Q: What does DFT-r2SCAN give for La4PdGa12 (space group Im-3m)?
A: The closest Pd–Ga contact distance is 2.67 Å, the distance between nearest gallium atoms is 2.85 Å and the closest La–Ga contact distance is 3.15 Å.

Q: What does r²SCAN+rVV10 give for NbSe3 (space group Cmcm)?
A: The distance between nearest selenium atoms is 2.55 Å and the closest Nb–Se contact distance is 2.65 Å.

Q: What does DFT-r2SCAN give for Ba3Th2UN6 (space group C2/m)?
A: The closest U–N contact distance is 2.31 Å, the closest Th–N contact distance is 2.50 Å and the closest Ba–N contact distance is 2.89 Å.

Q: What does DFT-r2SCAN give for Y2Co2Ge3 (space group Cmcm)?
A: The distance between nearest cobalt atoms is 2.39 Å, the closest Co–Ge contact distance is 2.44 Å, the closest Y–Co contact distance is 2.88 Å and the closest Y–Ge contact distance is 2.93 Å.

Q: What does r²SCAN+U give for Bi2CuRhO6 (space group P2_1/c)?
A: The closest Cu–O contact distance is 1.96 Å, the closest Rh–O contact distance is 2.00 Å and the closest Bi–O contact distance is 2.26 Å.

Task: estimate the DFT-r2SCAN result for CsNaSnF6 (space group P312).
Answer: closest Sn–F contact distance 1.98 Å, closest Na–F contact distance 2.31 Å and closest Cs–F contact distance 3.01 Å

Task: estimate the r²SCAN+U result for NiMnAsO6 (space group P-31c).
Answer: closest As–O contact distance 1.82 Å, closest Mn–O contact distance 1.88 Å and closest Ni–O contact distance 2.06 Å

Q: What does r²SCAN+rVV10 give for Sc5GeBi4 (space group I4/m)?
A: The closest Sc–Ge contact distance is 2.75 Å and the closest Sc–Bi contact distance is 2.96 Å.

Task: estimate the DFT-r2SCAN result for Mg2VSbO6 (space group R3).
Answer: closest Sb–O contact distance 1.97 Å, closest V–O contact distance 1.99 Å and closest Mg–O contact distance 2.02 Å

Q: What does DFT-r2SCAN give for Ag6SeSCl2 (space group P1)?
A: The closest Ag–S contact distance is 2.46 Å, the closest Ag–Cl contact distance is 2.55 Å and the closest Ag–Se contact distance is 2.58 Å.

Q: What does DFT-r2SCAN give for La3CoPd (space group P21/c)?
A: The closest La–Co contact distance is 2.42 Å and the closest Co–Pd contact distance is 2.83 Å.

Task: estimate the DFT-r2SCAN result for Ta2Pt (space group Fmmm).
Answer: closest Ta–Pt contact distance 2.81 Å

Task: estimate the DFT-r2SCAN result for C15b-type YbCu4In.
Answer: distance between nearest copper atoms 2.52 Å, closest Cu–In contact distance 2.97 Å and closest Yb–Cu contact distance 2.97 Å

Task: estimate the DFT-r2SCAN result for HfRh (space group Immm).
Answer: closest Hf–Rh contact distance 2.70 Å

Task: estimate the DFT-r2SCAN result for LiInGe2O6 (space group C2/c).
Answer: closest Ge–O contact distance 1.72 Å, closest Li–O contact distance 1.99 Å and closest In–O contact distance 2.11 Å

Q: What does r²SCAN+rVV10 give for Na2AgBi (space group Cmcm)?
A: The closest Ag–Bi contact distance is 2.79 Å and the closest Na–Bi contact distance is 3.20 Å.

Task: estimate the DFT-r2SCAN result for HfRh8 (space group I4/mmm).
Answer: distance between nearest rhodium atoms 2.70 Å and closest Hf–Rh contact distance 2.74 Å

Q: What does DFT-r2SCAN give for Ba2PdPt3Zn4 (space group P-4m2)?
A: The closest Pd–Zn contact distance is 2.57 Å, the closest Pt–Zn contact distance is 2.57 Å and the closest Ba–Pd contact distance is 3.39 Å.

Task: estimate the DFT-r2SCAN result for Mg6Ni5 (space group Immm).
Answer: closest Mg–Ni contact distance 2.56 Å

Task: estimate the DFT-r2SCAN result for Pt7Ag5 (space group Pmm2).
Answer: distance between nearest silver atoms 2.72 Å and distance between nearest platinum atoms 2.76 Å

Q: What does DFT-r2SCAN give for Ba3Nb16O23 (space group Cmmm)?
A: The closest Nb–O contact distance is 2.05 Å and the closest Ba–O contact distance is 2.88 Å.

Q: What does DFT-r2SCAN give for SrPdGe2 (space group Cmcm)?
A: The closest Pd–Ge contact distance is 2.51 Å and the closest Sr–Ge contact distance is 3.33 Å.